When La5SnSi2 (space group I4/mcm) is calculated with r2SCAN meta-GGA, the plasma frequency is 1.89 eV, the rms Fermi velocity is 2.36 ×10⁵ m/s, the resistivity times mean free path is 35.7 ×10⁻¹⁶ Ω m², the lowest plasma frequency is 1.63 eV, the highest plasma frequency is 2.00 eV and the resistivity times mean free path along best axis is 31.2 ×10⁻¹⁶ Ω m².
When YPdIn6 (space group P4/mmm) is calculated with r2SCAN meta-GGA, the plasma frequency is 4.44 eV, the rms Fermi velocity is 7.71 ×10⁵ m/s, the resistivity times mean free path is 21.1 ×10⁻¹⁶ Ω m², the lowest plasma frequency is 3.93 eV, the highest plasma frequency is 4.68 eV and the resistivity times mean free path along best axis is 20.3 ×10⁻¹⁶ Ω m².
When LaAgZn2 (space group Pnma) is calculated with r2SCAN meta-GGA, the plasma frequency is 2.96 eV, the rms Fermi velocity is 3.09 ×10⁵ m/s, the resistivity times mean free path is 19.2 ×10⁻¹⁶ Ω m², the lowest plasma frequency is 2.67 eV, the highest plasma frequency is 3.26 eV and the resistivity times mean free path along best axis is 16.7 ×10⁻¹⁶ Ω m².
We ran r²SCAN+rVV10 on CaY3As4 (space group P2/c) and found that its plasma frequency is 2.80 eV, its rms Fermi velocity is 4.62 ×10⁵ m/s, its resistivity times mean free path is 31.5 ×10⁻¹⁶ Ω m², its lowest plasma frequency is 2.50 eV, its highest plasma frequency is 3.01 eV and its resistivity times mean free path along best axis is 27.7 ×10⁻¹⁶ Ω m².
When FeIr3 (space group Imm2) is calculated with r2SCAN meta-GGA, the plasma frequency is 5.38 eV, the rms Fermi velocity is 4.96 ×10⁵ m/s, the resistivity times mean free path is 9.03 ×10⁻¹⁶ Ω m², the lowest plasma frequency is 3.50 eV, the highest plasma frequency is 7.08 eV and the resistivity times mean free path along best axis is 5.67 ×10⁻¹⁶ Ω m².
We ran r2SCAN meta-GGA on Cu3Au3Al2 (space group Immm) and found that its plasma frequency is 7.61 eV, its rms Fermi velocity is 10.7 ×10⁵ m/s, its resistivity times mean free path is 9.27 ×10⁻¹⁶ Ω m², its lowest plasma frequency is 6.91 eV, its highest plasma frequency is 7.94 eV and its resistivity times mean free path along best axis is 8.61 ×10⁻¹⁶ Ω m².
When BaMg3In2 (space group P6_3/mmc) is calculated with r2SCAN meta-GGA, the plasma frequency is 3.93 eV, the rms Fermi velocity is 5.86 ×10⁵ m/s, the resistivity times mean free path is 19.6 ×10⁻¹⁶ Ω m², the lowest plasma frequency is 3.90 eV, the highest plasma frequency is 3.98 eV and the resistivity times mean free path along best axis is 19.5 ×10⁻¹⁶ Ω m².
When NaEu3Ti4O12 (space group Pm) is calculated with r2SCAN meta-GGA, the plasma frequency is 0.39 eV, the rms Fermi velocity is 0.26 ×10⁵ m/s, the resistivity times mean free path is 93.5 ×10⁻¹⁶ Ω m², the lowest plasma frequency is 0.20 eV, the highest plasma frequency is 0.55 eV and the resistivity times mean free path along best axis is 47.8 ×10⁻¹⁶ Ω m².
We ran r2SCAN meta-GGA on La2MnNi3P4 (space group P-4m2) and found that its plasma frequency is 2.38 eV, its rms Fermi velocity is 3.15 ×10⁵ m/s, its resistivity times mean free path is 31.3 ×10⁻¹⁶ Ω m², its lowest plasma frequency is 1.68 eV, its highest plasma frequency is 2.66 eV and its resistivity times mean free path along best axis is 26.8 ×10⁻¹⁶ Ω m².
When VCo2Zn (space group Fm-3m) is calculated with r2SCAN meta-GGA, the plasma frequency is 3.47 eV, the rms Fermi velocity is 3.90 ×10⁵ m/s and the resistivity times mean free path is 16.8 ×10⁻¹⁶ Ω m².
We ran r2SCAN meta-GGA on VWAs4 (space group Cm) and found that its plasma frequency is 2.45 eV, its rms Fermi velocity is 3.79 ×10⁵ m/s, its resistivity times mean free path is 32.7 ×10⁻¹⁶ Ω m², its lowest plasma frequency is 1.88 eV, its highest plasma frequency is 3.15 eV and its resistivity times mean free path along best axis is 21.6 ×10⁻¹⁶ Ω m².
When ordered Ba0.25Sr0.5Ca0.25 (space group P2/m) is calculated with r2SCAN meta-GGA, the plasma frequency is 1.42 eV, the rms Fermi velocity is 2.37 ×10⁵ m/s, the lowest plasma frequency is 1.28 eV and the highest plasma frequency is 1.52 eV.
When Ho2CoIn8 (space group P4/mmm) is calculated with r2SCAN meta-GGA, the plasma frequency is 4.20 eV, the rms Fermi velocity is 6.29 ×10⁵ m/s, the resistivity times mean free path is 19.0 ×10⁻¹⁶ Ω m², the lowest plasma frequency is 2.95 eV, the highest plasma frequency is 4.70 eV and the resistivity times mean free path along best axis is 15.6 ×10⁻¹⁶ Ω m².
When LaY5Mg4 (space group P4/mmm) is calculated with r2SCAN meta-GGA, the plasma frequency is 2.93 eV, the rms Fermi velocity is 3.00 ×10⁵ m/s, the resistivity times mean free path is 18.8 ×10⁻¹⁶ Ω m², the lowest plasma frequency is 2.29 eV, the highest plasma frequency is 3.20 eV and the resistivity times mean free path along best axis is 16.1 ×10⁻¹⁶ Ω m².
When ScCo4Sn4Ge2 (space group I-42m) is calculated with r2SCAN meta-GGA, the plasma frequency is 3.06 eV, the rms Fermi velocity is 3.71 ×10⁵ m/s, the resistivity times mean free path is 20.4 ×10⁻¹⁶ Ω m², the lowest plasma frequency is 2.67 eV, the highest plasma frequency is 3.25 eV and the resistivity times mean free path along best axis is 18.5 ×10⁻¹⁶ Ω m².
When Pt3Ga2S2 (space group R-3m) is calculated with r2SCAN meta-GGA, the plasma frequency is 2.89 eV, the rms Fermi velocity is 4.21 ×10⁵ m/s, the resistivity times mean free path is 27.0 ×10⁻¹⁶ Ω m², the lowest plasma frequency is 2.85 eV, the highest plasma frequency is 2.91 eV and the resistivity times mean free path along best axis is 25.3 ×10⁻¹⁶ Ω m².
We ran r2SCAN meta-GGA on Ca3Cu11 (space group Immm) and found that its plasma frequency is 5.20 eV, its rms Fermi velocity is 6.90 ×10⁵ m/s, its resistivity times mean free path is 13.1 ×10⁻¹⁶ Ω m², its lowest plasma frequency is 4.17 eV, its highest plasma frequency is 5.66 eV and its resistivity times mean free path along best axis is 11.4 ×10⁻¹⁶ Ω m².
When MgZr2Au6 (space group C2/m) is calculated with r2SCAN meta-GGA, the plasma frequency is 3.70 eV, the rms Fermi velocity is 5.19 ×10⁵ m/s, the resistivity times mean free path is 20.5 ×10⁻¹⁶ Ω m², the lowest plasma frequency is 3.36 eV, the highest plasma frequency is 4.31 eV and the resistivity times mean free path along best axis is 16.2 ×10⁻¹⁶ Ω m².
When Sc2RhAl8 (space group P4/mmm) is calculated with r2SCAN meta-GGA, the plasma frequency is 4.61 eV, the rms Fermi velocity is 7.04 ×10⁵ m/s, the resistivity times mean free path is 17.2 ×10⁻¹⁶ Ω m², the lowest plasma frequency is 3.47 eV, the highest plasma frequency is 5.08 eV and the resistivity times mean free path along best axis is 14.7 ×10⁻¹⁶ Ω m².
We ran r²SCAN+rVV10 on Pb2GeSbS5 (space group Cmc2_1) and found that its plasma frequency is 2.57 eV, its rms Fermi velocity is 7.41 ×10⁵ m/s, its resistivity times mean free path is 63.0 ×10⁻¹⁶ Ω m², its lowest plasma frequency is 0.53 eV, its highest plasma frequency is 4.30 eV and its resistivity times mean free path along best axis is 24.1 ×10⁻¹⁶ Ω m².
We ran r2SCAN meta-GGA on NbCoSi (space group Pnma) and found that its plasma frequency is 1.60 eV, its rms Fermi velocity is 2.27 ×10⁵ m/s, its resistivity times mean free path is 46.6 ×10⁻¹⁶ Ω m², its lowest plasma frequency is 1.28 eV, its highest plasma frequency is 1.83 eV and its resistivity times mean free path along best axis is 36.0 ×10⁻¹⁶ Ω m².
We ran r2SCAN meta-GGA on Hf2RhPd (space group C2/m) and found that its plasma frequency is 3.87 eV, its rms Fermi velocity is 4.02 ×10⁵ m/s, its resistivity times mean free path is 13.8 ×10⁻¹⁶ Ω m², its lowest plasma frequency is 3.46 eV, its highest plasma frequency is 4.14 eV and its resistivity times mean free path along best axis is 12.6 ×10⁻¹⁶ Ω m².
We ran r2SCAN meta-GGA on Ni4BP (space group C2/c) and found that its plasma frequency is 4.06 eV, its rms Fermi velocity is 3.56 ×10⁵ m/s, its resistivity times mean free path is 11.1 ×10⁻¹⁶ Ω m², its lowest plasma frequency is 3.73 eV, its highest plasma frequency is 4.57 eV and its resistivity times mean free path along best axis is 8.30 ×10⁻¹⁶ Ω m².
We ran r2SCAN meta-GGA on Zr2Ni2Sn (space group Cmmm) and found that its plasma frequency is 4.21 eV, its rms Fermi velocity is 4.70 ×10⁵ m/s, its resistivity times mean free path is 13.6 ×10⁻¹⁶ Ω m², its lowest plasma frequency is 2.61 eV, its highest plasma frequency is 5.65 eV and its resistivity times mean free path along best axis is 7.92 ×10⁻¹⁶ Ω m².